Calculated properties

Crystal, Space group, Method, Result, observed
CdPuO2(TeO3)2, C2/m, r2SCAN+rVV10, m*e (∥ layers) 5.5 mₑ; electron effective mass for density of states calculations 9.7 mₑ; CB effective density of states at 300 K 7.5e+20 per cm³; energy of the next same-spin conduction band above the lowest conduction band 0.22 eV; energy of the opposite-spin conduction band minimum above the CBM 0.41 eV; hole effective mass mh* 7.3 mₑ, -
Ga₂Te₃, "P2₁/c, monoclinic", r2SCAN+rVV10, m*e (∥ layers) 1.1 mₑ; electron effective mass for density of states calculations 2.1 mₑ; CB effective density of states at 300 K 7.4e+19 per cm³; spacing of the two lowest CBs 0.00 eV; hole effective mass mh* 0.70 mₑ; hole eff. mass (in-plane) 0.50 mₑ, "Ga2Te3 (α, cubic, F-43m): hole mass 0.23 m_e"